Calculated properties

crystal & symmetry & theory & remark & result \\
\hline
monoclinic NaLi6Pb8Cl24 & C2 & hybrid DFT (HSE06) & - & total spin moment per formula unit 0.00 μB \\
GdCuGa3 & I4mm & DFT-PBEsol & - & total magnetic moment 7.00 μB/formula unit \\
monoclinic Pt2Bi5 & C2/c & r²SCAN+rVV10 & - & magnetic moment 0.00 μB/formula unit \\
CaLaGdCu6 & P6/mmm & HISS & another spin order may be lower & magnetic moment 7.83 μB/formula unit \\
rock salt CeS & - & RPBE & in its own antiferromagnetic order & magnetic moment per formula unit 0.00 μB \\
tetragonal Pd2W4O11Te2 & I4/mmm & DFT (r2SCAN) & the magnetic order is undecided & net magnetic moment 0.79 μB per formula unit \\
rhombohedral MgFe2PdO6 & R3 & DFT (r2SCAN) & - & total magnetic moment 0.00 μB per formula unit \\
tetragonal SrCo2P2N & I4/mmm & DFT (r2SCAN) & the magnetic order is undecided & total magnetic moment per formula unit 0.57 μB \\
trigonal Re3Ru2OsB9 & P3m1 & DFT (r2SCAN) & - & total magnetic moment per formula unit 0.00 μB \\
tetrarooseveltite (BiAsO4) & - & r²SCAN+rVV10 & - & net magnetic moment 0.00 μB/formula unit \\
hexagonal BeNb2O4 & P6_3/mmc & DFT (r2SCAN) & - & total magnetic moment 0.00 μB per formula unit \\
LiCa3OsO6 & R-3c & LAK & in its own antiferromagnetic order & total magnetic moment per formula unit 0.00 μB \\
monoclinic SnPO3F & Cc & r²SCAN+rVV10 & - & magnetic moment 0.00 μB/formula unit \\
tetragonal Sr2CoGeO6 & P4/mmm & DFT (r2SCAN) & - & total magnetic moment 0.00 μB per formula unit \\
hexagonal MnNiP & P-62m & r²SCAN+rVV10 & - & net magnetic moment 0.00 μB/formula unit \\
Mn2RhS4 & Imma & r²SCAN+rVV10 & - & total magnetization 0.00 μB per formula unit \\
CsHgTl & Pnma & DFT (r2SCAN) & - & magnetic moment 0.00 μB/formula unit \\
Hf5Fe4Ga & P4/mmm & hybrid DFT (HSE06) & another spin order may be lower & magnetic moment 1.37 μB per formula unit \\
hexagonal BaPtSe3 & P6_3/mmc & r²SCAN+rVV10 & - & net magnetic moment 0.00 μB per formula unit \\
trigonal VSi4C4Sn & P3m1 & DFT-PBE & another spin order may be lower & magnetic moment 2.11 μB/formula unit \\
rhombohedral BaIBr & R3m & r²SCAN+rVV10 & - & total spin moment per formula unit 0.00 μB \\
tetragonal ZrNb2SbTe6 & I4/mmm & r²SCAN+rVV10 & - & net moment 0.00 μB/formula unit \\
orthorhombic CaFeIn & Cmmm & DFT (r2SCAN) & the magnetic order is undecided & magnetic moment per formula unit 2.72 μB \\
orthorhombic RhBi & Pnma & DFT (r2SCAN) & - & total magnetic moment 0.00 μB per formula unit \\